r²SCAN gives tetragonal RaSrSmCu3O6 [No. 99] a net magnetic moment excluding 4f moments of 0.00 μB per formula unit.